compound, space group, system, method, Seebeck coefficient α for a doping density of 1e+18/cm³ at 300 K [uV/K], Seebeck coefficient α for a doping density of 1e+19/cm³ at 300 K [uV/K], Seebeck coefficient α for a doping density of 1e+20/cm³ at 300 K [uV/K], Seebeck coefficient α for a doping density of 1e+21/cm³ at 300 K [uV/K]
trigonal Se, P3121, electrons, HSE06 + SOC, -378, -191, -64, -48